Calculated properties

At the r²SCAN+rVV10 level, KMgI$_{3}$ in P6$_{3}$/mmc shows a cell volume of 385.7 Å³ and a number of atoms in the cell of 10.

At the PBEsol, at 300 K with vibrations, on the crystal relaxed again in that level, FeGdO3 in No. 62 shows a cell volume (20 atoms) of 226.6 Å³.

According to mBEEF, YScCSe in P63mc has a cell volume (8 atoms) of 147.6 Å³.

At the DFT-PBEsol level, HfZr2NbN4 in P4/mmm shows a cell volume (8 atoms) of 91.02 Å³.

At the DFT-r2SCAN level, W2MoCrN4 in P-6m2 shows a cell volume of 76.50 Å³, a number of atoms in the cell of 8 and a volume per atom of 9.563 Å³.

According to DFT-r2SCAN, CrRhPt$_{2}$ in P4/mmm has a cell volume of 57.32 Å³, a number of formula units Z of 1 and a volume per atom of 14.33 Å³.

At the DFT-HSE06 level, NaLiIn2Te4 in I-4 shows a cell volume of 576.2 Å³ and a number of formula units Z of 2.

According to DFT-PBEsol, Sr2TiNbO6 in P4/mmm has a cell volume of 124.0 Å³ and a number of formula units Z of 1.

According to DFT-PBE, MoSiC2 in P63mc has a cell volume (Z = 2) of 93.94 Å³ and a volume per atom of 11.74 Å³.

At the HSE06+D3(BJ) level, TlOBr in Pmmn shows a cell volume of 132.9 Å³, a number of formula units Z of 2 and a volume per atom of 22.15 Å³.

According to DFT-PBEsol, Hg$_{3}$SeTe$_{2}$ in P$\bar{3}$m1 has a cell volume of 153.9 Å³ and a number of atoms in the cell of 6.

According to SevenNet-l3i5 (machine-learned potential), Hg$_{3}$PtSn$_{8}$ in Pm$\bar{3}$m has a cell volume (12 atoms) of 353.9 Å³.

At the DFT-PBEsol level, CoNiAg$_{2}$ in P$\bar{6}$m2 shows a cell volume (8 atoms) of 109.6 Å³.

According to DFT-r2SCAN, orthorhombic CrVO$_{4}$ has a cell volume of 274.6 Å³, a number of formula units Z of 4 and a volume per atom of 11.44 Å³.

At the DFT-HSE06 level, SrCaAuAsO$_{6}$ in Cm shows a cell volume of 253.8 Å³ and a number of formula units Z of 2.

At the rVV10 level, GaAsP$_{2}$Se$_{6}$ in R3 shows a cell volume (hexagonal axes) of 784.9 Å³ and a number of atoms in the cell of 30.